First-principles data

trigonal AlYbNaH$_2$F$_4$ in P321 / DFT (r2SCAN) / unit cell volume (27 atoms) 345.1 Å³
tetragonal Ga$_2$Pt$_5$Mn$_4$ in P4mm / DFT (r2SCAN) / unit cell volume 171.1 Å³ / number of formula units Z 1
monoclinic Rh$_2$Ni$_6$Co in C2/m / DFT (r2SCAN) / unit cell volume (18 atoms) 205.4 Å³
hexagonal CuCsCl$_3$ in P6$_3$/mmc / DFT (PBEsol) / unit cell volume 251.4 Å³ / number of formula units Z 2